Compound; Symmetry; System; Theory; Result
niobium aluminum nitride Nb3AlN2; P63/mmc, no. 194; under biaxial strain of -3% in the (0001) plane; r2SCAN; "density of states within about 0.4 eV of the Fermi level 0.546 states/eV per atom; energy relative to the unstrained cell 1.444 meV/atom; mean in-plane stress, positive in tension 0.143 GPa"
Ti5Sn3 intermetallic; P63/mcm, no. 193; -; SOGGA; density of states within about 0.4 eV of the Fermi level 0.914 states/eV per atom
Pt4Pd3Al intermetallic; I4/mmm, no. 139; -; rev-vdW-DF2; density of states within about 0.4 eV of the Fermi level 0.938 states/eV per atom
LaMn2Ge2N; Cmmm; -1% biaxial strain in the (001) plane; r2SCAN; "density of states within about 0.4 eV of the Fermi level 0.471 states/eV per atom; highest zone-centre vibration of the computed cell 496.9 cm⁻¹; largest spin moment on one atom 3.043 μB; energy relative to the unstrained cell 2.049 meV/atom; mean in-plane stress, positive in tension -2.223 GPa"